Calculated properties

| crystal | space group | functional | sum of the elastic compliance constants s11 and s12 at 0 K [1/TPa] | compliance coefficient S13 (0 K) [1/TPa] | compliance coefficient S33 (0 K) [1/TPa] |
|---|---|---|---|---|---|
| Sn4P3 | R-3m | r2SCAN | 7.34 | -2.35 | 13.9 |